Calculated properties

DFT (PBEsol) run on Ba5Pd4As4 [Immm] finished: cell volume V (26 atoms) = 696.8 Å³, volume per atom = 26.80 Å³
DFT (PBEsol) run on WTi3O8 [No. 10] finished: cell volume V = 127.0 Å³, number of formula units Z = 1
r2SCAN meta-GGA run on Hf4CuGa [P4/mcc] finished: cell volume V (12 atoms) = 228.8 Å³, volume per atom = 19.07 Å³
MACE-MPA-0 (machine-learned potential) run on Ga4Al3InSb8 [No. 156] finished: cell volume V = 488.7 Å³, number of formula units Z = 1, volume per atom = 30.54 Å³
r2SCAN meta-GGA run on CsNb2O5(OH) [Cc] finished: cell volume V (Z = 4) = 600.8 Å³
r2SCAN meta-GGA run on KHgCl3 [No. 221] finished: cell volume V = 146.9 Å³, number of atoms in the cell = 5
r2SCAN meta-GGA run on Sr2RhAuIn4 [Amm2] finished: cell volume V (16 atoms) = 399.8 Å³
r2SCAN+rVV10 run on Na2ZnSiO4 [No. 7] finished: cell volume V = 197.1 Å³, number of formula units Z = 2, volume per atom = 12.32 Å³
MACE-MPA-0+D3(BJ) (machine-learned potential) run on BiIn2GaO6 [No. 146] finished: cell volume V (hexagonal axes, Z = 3) = 382.4 Å³
r2SCAN+rVV10 run on AgTaF8 [P-1] finished: cell volume V (20 atoms) = 337.6 Å³
r2SCAN meta-GGA run on InI [Cmcm] finished: cell volume V = 303.1 Å³, number of formula units Z = 4, volume per atom = 37.88 Å³
DFT (PBE) run on Pb2SnTiO6 [No. 123] finished: cell volume V = 132.3 Å³, number of formula units Z = 1
r2SCAN meta-GGA run on ZrSiC2 [No. 123] finished: cell volume V (Z = 1) = 45.52 Å³, volume per atom = 11.38 Å³
DFT (PBEsol) run on HfZr2TiO8 [No. 38] finished: cell volume V (24 atoms) = 257.5 Å³
r2SCAN meta-GGA run on Y4Rh7P6 [Im-3m] finished: cell volume V = 544.7 Å³, number of atoms in the cell = 34
DFT (PBEsol) run on W4MoC4 [No. 87] finished: cell volume V = 196.1 Å³, number of formula units Z = 2
DFT (PBEsol) run on Al3NAsSb [No. 156] finished: cell volume V (6 atoms) = 119.0 Å³
DFT (PBEsol) run on Cu2ZnGeSTe3 [No. 8] finished: cell volume V (Z = 2) = 388.7 Å³
DFT (PBEsol) run on chalcopyrite ZnSnAs2 finished: cell volume V = 401.3 Å³, number of formula units Z = 4
DFT (PBE) run on VWN2 [No. 123] finished: cell volume V (Z = 1) = 38.69 Å³
MACE-MPA-0 (machine-learned potential) run on GaVC2 [R3m] finished: cell volume V (hexagonal axes) = 144.6 Å³, number of formula units Z = 3
r2SCAN meta-GGA run on TiSiO4 [I-4m2] (remark: doubtful: the cell's symmetry or starting geometry may have kept it from a lower structure) finished: cell volume V = 246.3 Å³, number of formula units Z = 2
DFT (PBEsol) run on Ta2CN [No. 156] finished: cell volume V (Z = 1) = 53.22 Å³
r2SCAN meta-GGA run on Hf4Ti3In2PbB6N2 [No. 156] finished: cell volume V (Z = 1) = 238.7 Å³